Calculated properties

Ba2PrSbO6 [R-3, rhombohedral], electron transport / r2SCAN with spin–orbit coupling / thermoelectric power at 300 K and a carrier density of 1e+18 cm⁻³: -518 uV/K / thermoelectric power at 300 K and a carrier density of 1e+19 cm⁻³: -322 uV/K / thermoelectric power at 300 K and a carrier density of 1e+20 cm⁻³: -144 uV/K / thermoelectric power at 300 K and a carrier density of 1e+21 cm⁻³: -39 uV/K
LaSe2 [P21/c], holes / HSE06 with spin–orbit coupling / thermoelectric power at 300 K and a carrier density of 1e+18 cm⁻³: 562 uV/K / thermoelectric power at 300 K and a carrier density of 1e+19 cm⁻³: 364 uV/K / thermoelectric power at 300 K and a carrier density of 1e+20 cm⁻³: 170 uV/K / thermoelectric power at 300 K and a carrier density of 1e+21 cm⁻³: 23 uV/K
delafossite SmCuO2, electron transport / r2SCAN with spin–orbit coupling / thermoelectric power at 300 K and a carrier density of 1e+18 cm⁻³: -547 uV/K / thermoelectric power at 300 K and a carrier density of 1e+19 cm⁻³: -350 uV/K / thermoelectric power at 300 K and a carrier density of 1e+20 cm⁻³: -165 uV/K / thermoelectric power at 300 K and a carrier density of 1e+21 cm⁻³: -47 uV/K
CdInPS [R3m, rhombohedral], hole transport / HSE06 with spin–orbit coupling / thermoelectric power at 300 K and a carrier density of 1e+18 cm⁻³: 444 uV/K / thermoelectric power at 300 K and a carrier density of 1e+19 cm⁻³: 261 uV/K / thermoelectric power at 300 K and a carrier density of 1e+20 cm⁻³: 130 uV/K / thermoelectric power at 300 K and a carrier density of 1e+21 cm⁻³: 39 uV/K
alpha-BeI2, electron transport / r2SCAN with spin–orbit coupling / thermoelectric power at 300 K and a carrier density of 1e+18 cm⁻³: -531 uV/K / thermoelectric power at 300 K and a carrier density of 1e+19 cm⁻³: -334 uV/K / thermoelectric power at 300 K and a carrier density of 1e+20 cm⁻³: -146 uV/K / thermoelectric power at 300 K and a carrier density of 1e+21 cm⁻³: -39 uV/K
BeGeAsP [I2_12_12_1, orthorhombic], hole transport / r2SCAN with spin–orbit coupling (remark: The undoped crystal's own electrons and holes change the coefficient by 10 μV/K or more up to 10¹⁸ per cm³ at 900 K, and the second set's often at heavier doping and lower temperature too. Those values hang on the gap, and on giving electrons and holes the same relaxation time. r2SCAN usually makes a gap too narrow. HSE06 gives these bands a gap of 1.32 eV) / thermoelectric power at 300 K and a carrier density of 1e+18 cm⁻³: 424 uV/K / thermoelectric power at 300 K and a carrier density of 1e+19 cm⁻³: 246 uV/K / thermoelectric power at 300 K and a carrier density of 1e+20 cm⁻³: 111 uV/K / thermoelectric power at 300 K and a carrier density of 1e+21 cm⁻³: 37 uV/K
Cs2Al2O(AsO4)2 [P-1, triclinic], hole transport / r2SCAN with spin–orbit coupling (remark: The holes are so heavy that they may hop rather than move in bands, which the calculation assumes) / thermoelectric power at 300 K and a carrier density of 1e+18 cm⁻³: 776 uV/K / thermoelectric power at 300 K and a carrier density of 1e+19 cm⁻³: 577 uV/K / thermoelectric power at 300 K and a carrier density of 1e+20 cm⁻³: 379 uV/K / thermoelectric power at 300 K and a carrier density of 1e+21 cm⁻³: 180 uV/K
K2NaGaP2 [Ibam], electrons / r2SCAN with spin–orbit coupling / thermoelectric power at 300 K and a carrier density of 1e+18 cm⁻³: -523 uV/K / thermoelectric power at 300 K and a carrier density of 1e+19 cm⁻³: -328 uV/K / thermoelectric power at 300 K and a carrier density of 1e+20 cm⁻³: -158 uV/K / thermoelectric power at 300 K and a carrier density of 1e+21 cm⁻³: -89 uV/K
K2HfF6 [C2/c, monoclinic], electron transport / HSE06 with spin–orbit coupling / thermoelectric power at 300 K and a carrier density of 1e+18 cm⁻³: -655 uV/K / thermoelectric power at 300 K and a carrier density of 1e+19 cm⁻³: -457 uV/K / thermoelectric power at 300 K and a carrier density of 1e+20 cm⁻³: -268 uV/K / thermoelectric power at 300 K and a carrier density of 1e+21 cm⁻³: -121 uV/K
Li2AgSn2 [I4_1/amd, tetragonal], hole transport / r2SCAN with spin–orbit coupling (remark: The undoped crystal's own electrons and holes change the coefficient by 10 μV/K or more up to 10²¹ per cm³ at 300 K, up to 10²¹ at 600 K and up to 10²¹ at 900 K, and the second set's often at heavier doping and lower temperature too. Those values hang on the overlap, and on giving electrons and holes the same relaxation time. r2SCAN can close a real gap) / thermoelectric power at 300 K and a carrier density of 1e+20 cm⁻³: 6 uV/K / thermoelectric power at 300 K and a carrier density of 1e+21 cm⁻³: 5 uV/K
CsLuCdTe3 [Cmcm, orthorhombic], electron transport / HSE06 with spin–orbit coupling / thermoelectric power at 300 K and a carrier density of 1e+18 cm⁻³: -460 uV/K / thermoelectric power at 300 K and a carrier density of 1e+19 cm⁻³: -268 uV/K / thermoelectric power at 300 K and a carrier density of 1e+20 cm⁻³: -110 uV/K / thermoelectric power at 300 K and a carrier density of 1e+21 cm⁻³: -26 uV/K
Sr2CaMgSe4 [P2/m, monoclinic], hole transport / r2SCAN with spin–orbit coupling / thermoelectric power at 300 K and a carrier density of 1e+18 cm⁻³: 465 uV/K / thermoelectric power at 300 K and a carrier density of 1e+19 cm⁻³: 277 uV/K / thermoelectric power at 300 K and a carrier density of 1e+20 cm⁻³: 126 uV/K / thermoelectric power at 300 K and a carrier density of 1e+21 cm⁻³: 37 uV/K
Ba2Ge5N8 [Pmn2_1, orthorhombic], electron transport / r2SCAN with spin–orbit coupling / thermoelectric power at 300 K and a carrier density of 1e+18 cm⁻³: -335 uV/K / thermoelectric power at 300 K and a carrier density of 1e+19 cm⁻³: -153 uV/K / thermoelectric power at 300 K and a carrier density of 1e+20 cm⁻³: -43 uV/K
Sr6Se5 [C2/m, monoclinic], electron transport / r2SCAN with spin–orbit coupling (remark: The undoped crystal's own electrons and holes change the coefficient by 10 μV/K or more up to 10¹⁹ per cm³ at 600 K and up to 10²⁰ at 900 K, and the second set's often at heavier doping and lower temperature too. Those values hang on the gap, and on giving electrons and holes the same relaxation time. r2SCAN usually makes a gap too narrow. HSE06 gives these bands a gap of 0.71 eV) / thermoelectric power at 300 K and a carrier density of 1e+18 cm⁻³: -525 uV/K / thermoelectric power at 300 K and a carrier density of 1e+19 cm⁻³: -329 uV/K / thermoelectric power at 300 K and a carrier density of 1e+20 cm⁻³: -148 uV/K / thermoelectric power at 300 K and a carrier density of 1e+21 cm⁻³: -31 uV/K
ordered ZnSe0.8S0.2 [P3m1, trigonal], hole transport / r2SCAN with spin–orbit coupling / thermoelectric power at 300 K and a carrier density of 1e+18 cm⁻³: 387 uV/K / thermoelectric power at 300 K and a carrier density of 1e+19 cm⁻³: 200 uV/K / thermoelectric power at 300 K and a carrier density of 1e+20 cm⁻³: 103 uV/K / thermoelectric power at 300 K and a carrier density of 1e+21 cm⁻³: 39 uV/K
ScSb3S6 [P21/m], holes / r2SCAN with spin–orbit coupling (remark: The undoped crystal's own electrons and holes change the coefficient by 10 μV/K or more up to 10¹⁸ per cm³ at 900 K, and the second set's often at heavier doping and lower temperature too. Those values hang on the gap, and on giving electrons and holes the same relaxation time. r2SCAN usually makes a gap too narrow. HSE06 gives these bands a gap of 1.38 eV) / thermoelectric power at 300 K and a carrier density of 1e+18 cm⁻³: 522 uV/K / thermoelectric power at 300 K and a carrier density of 1e+19 cm⁻³: 325 uV/K / thermoelectric power at 300 K and a carrier density of 1e+20 cm⁻³: 140 uV/K
Ba2Cu2S3 [C2/m, monoclinic], electron transport / HSE06 with spin–orbit coupling / thermoelectric power at 300 K and a carrier density of 1e+18 cm⁻³: -451 uV/K / thermoelectric power at 300 K and a carrier density of 1e+19 cm⁻³: -257 uV/K / thermoelectric power at 300 K and a carrier density of 1e+20 cm⁻³: -95 uV/K / thermoelectric power at 300 K and a carrier density of 1e+21 cm⁻³: -23 uV/K
stannite-type CuZn2GaSe4, hole transport / r2SCAN with spin–orbit coupling (remark: The undoped crystal's own electrons and holes change the coefficient by 10 μV/K or more up to 10¹⁸ per cm³ at 900 K, and the second set's often at heavier doping and lower temperature too. Those values hang on the gap, and on giving electrons and holes the same relaxation time. r2SCAN usually makes a gap too narrow. HSE06 gives these bands a gap of 1.73 eV) / thermoelectric power at 300 K and a carrier density of 1e+18 cm⁻³: 508 uV/K / thermoelectric power at 300 K and a carrier density of 1e+19 cm⁻³: 319 uV/K / thermoelectric power at 300 K and a carrier density of 1e+20 cm⁻³: 165 uV/K / thermoelectric power at 300 K and a carrier density of 1e+21 cm⁻³: 74 uV/K
Na2B2O4(OH)4·6H2O [P-1, triclinic], hole transport / r2SCAN with spin–orbit coupling (remark: The holes are so heavy that they may hop rather than move in bands, which the calculation assumes) / thermoelectric power at 300 K and a carrier density of 1e+18 cm⁻³: 756 uV/K / thermoelectric power at 300 K and a carrier density of 1e+19 cm⁻³: 558 uV/K / thermoelectric power at 300 K and a carrier density of 1e+20 cm⁻³: 359 uV/K / thermoelectric power at 300 K and a carrier density of 1e+21 cm⁻³: 154 uV/K
MgGa4O7 [C2/c, monoclinic], electron transport / r2SCAN with spin–orbit coupling / thermoelectric power at 300 K and a carrier density of 1e+18 cm⁻³: -351 uV/K / thermoelectric power at 300 K and a carrier density of 1e+19 cm⁻³: -166 uV/K / thermoelectric power at 300 K and a carrier density of 1e+20 cm⁻³: -47 uV/K
TiRhAs [Pnma, orthorhombic], hole transport / r2SCAN with spin–orbit coupling (remark: The undoped crystal's own electrons and holes change the coefficient by 10 μV/K or more up to 10²¹ per cm³ at 300 K, up to 10²¹ at 600 K and up to 10²¹ at 900 K, and the second set's often at heavier doping and lower temperature too. Those values hang on the overlap, and on giving electrons and holes the same relaxation time. r2SCAN can close a real gap. HSE06 gives these bands no gap) / thermoelectric power at 300 K and a carrier density of 1e+18 cm⁻³: 25 uV/K / thermoelectric power at 300 K and a carrier density of 1e+19 cm⁻³: 26 uV/K / thermoelectric power at 300 K and a carrier density of 1e+20 cm⁻³: 40 uV/K / thermoelectric power at 300 K and a carrier density of 1e+21 cm⁻³: 62 uV/K
LiGaMo2O8 [P-1, triclinic], hole transport / HSE06 with spin–orbit coupling (remark: The holes are so heavy that they may hop rather than move in bands, which the calculation assumes) / thermoelectric power at 300 K and a carrier density of 1e+18 cm⁻³: 757 uV/K / thermoelectric power at 300 K and a carrier density of 1e+19 cm⁻³: 559 uV/K / thermoelectric power at 300 K and a carrier density of 1e+20 cm⁻³: 360 uV/K / thermoelectric power at 300 K and a carrier density of 1e+21 cm⁻³: 158 uV/K
K2AgNbS4 [Fddd, orthorhombic], electron transport / r2SCAN with spin–orbit coupling / thermoelectric power at 300 K and a carrier density of 1e+18 cm⁻³: -689 uV/K / thermoelectric power at 300 K and a carrier density of 1e+19 cm⁻³: -491 uV/K / thermoelectric power at 300 K and a carrier density of 1e+20 cm⁻³: -296 uV/K / thermoelectric power at 300 K and a carrier density of 1e+21 cm⁻³: -112 uV/K
Tm2NiAs2 [P6_3/mmc, hexagonal], hole transport / HSE06 / thermoelectric power at 300 K and a carrier density of 1e+18 cm⁻³: -12 uV/K / thermoelectric power at 300 K and a carrier density of 1e+19 cm⁻³: -12 uV/K / thermoelectric power at 300 K and a carrier density of 1e+20 cm⁻³: -10 uV/K / thermoelectric power at 300 K and a carrier density of 1e+21 cm⁻³: 1 uV/K
Cu3AsS4 [I-42m], electrons / HSE06 with spin–orbit coupling / thermoelectric power at 300 K and a carrier density of 1e+18 cm⁻³: -450 uV/K / thermoelectric power at 300 K and a carrier density of 1e+19 cm⁻³: -257 uV/K / thermoelectric power at 300 K and a carrier density of 1e+20 cm⁻³: -100 uV/K / thermoelectric power at 300 K and a carrier density of 1e+21 cm⁻³: -30 uV/K
Hf3O3N2 [Cmc2_1, orthorhombic], electron transport / HSE06 with spin–orbit coupling / thermoelectric power at 300 K and a carrier density of 1e+18 cm⁻³: -637 uV/K / thermoelectric power at 300 K and a carrier density of 1e+19 cm⁻³: -439 uV/K / thermoelectric power at 300 K and a carrier density of 1e+20 cm⁻³: -249 uV/K / thermoelectric power at 300 K and a carrier density of 1e+21 cm⁻³: -93 uV/K
BaMg2Si2O7 [C2/c, monoclinic], electron transport / HSE06 with spin–orbit coupling / thermoelectric power at 300 K and a carrier density of 1e+18 cm⁻³: -384 uV/K / thermoelectric power at 300 K and a carrier density of 1e+19 cm⁻³: -195 uV/K / thermoelectric power at 300 K and a carrier density of 1e+20 cm⁻³: -60 uV/K
MgZr(SO4)3 [R3c, rhombohedral], electron transport / r2SCAN with spin–orbit coupling (remark: The electrons are so heavy that they may hop rather than move in bands, which the calculation assumes) / thermoelectric power at 300 K and a carrier density of 1e+18 cm⁻³: -717 uV/K / thermoelectric power at 300 K and a carrier density of 1e+19 cm⁻³: -518 uV/K / thermoelectric power at 300 K and a carrier density of 1e+20 cm⁻³: -319 uV/K / thermoelectric power at 300 K and a carrier density of 1e+21 cm⁻³: -115 uV/K
beta-Ge3N4 [P63/m], holes / r2SCAN with spin–orbit coupling / thermoelectric power at 300 K and a carrier density of 1e+18 cm⁻³: 713 uV/K / thermoelectric power at 300 K and a carrier density of 1e+19 cm⁻³: 514 uV/K / thermoelectric power at 300 K and a carrier density of 1e+20 cm⁻³: 316 uV/K / thermoelectric power at 300 K and a carrier density of 1e+21 cm⁻³: 122 uV/K
B2AsP [I-42d, tetragonal], electron transport / r2SCAN with spin–orbit coupling / thermoelectric power at 300 K and a carrier density of 1e+18 cm⁻³: -475 uV/K / thermoelectric power at 300 K and a carrier density of 1e+19 cm⁻³: -286 uV/K / thermoelectric power at 300 K and a carrier density of 1e+20 cm⁻³: -137 uV/K / thermoelectric power at 300 K and a carrier density of 1e+21 cm⁻³: -40 uV/K
BiZnO3 [R3, rhombohedral], hole transport / HSE06 with spin–orbit coupling / thermoelectric power at 300 K and a carrier density of 1e+18 cm⁻³: 708 uV/K / thermoelectric power at 300 K and a carrier density of 1e+19 cm⁻³: 509 uV/K / thermoelectric power at 300 K and a carrier density of 1e+20 cm⁻³: 311 uV/K / thermoelectric power at 300 K and a carrier density of 1e+21 cm⁻³: 118 uV/K
SrZnAs2O7 [P2_1/c, monoclinic], hole transport / HSE06 with spin–orbit coupling (remark: The holes are so heavy that they may hop rather than move in bands, which the calculation assumes) / thermoelectric power at 300 K and a carrier density of 1e+18 cm⁻³: 757 uV/K / thermoelectric power at 300 K and a carrier density of 1e+19 cm⁻³: 559 uV/K / thermoelectric power at 300 K and a carrier density of 1e+20 cm⁻³: 361 uV/K / thermoelectric power at 300 K and a carrier density of 1e+21 cm⁻³: 166 uV/K